When La4PtSeS2 (Imma) (Imma order with 46% unlike pairs) is calculated with DFT-PBEsol, the density of states within about 0.4 eV of the Fermi energy is 0.644 states/eV per atom and the energy relative to the P2/m ordering is 0.509 meV per atom.
We ran r2SCAN+rVV10 on Heusler MnCo2Sn and found that its density of states within about 0.4 eV of the Fermi energy is 0.535 states/eV per atom, its spin polarization around the Fermi energy is 4.44 % and its largest local spin magnetic moment μ_spin is 3.432 μB. As measured, it has an ordered moment of 4 μB (L2_1, for Mn).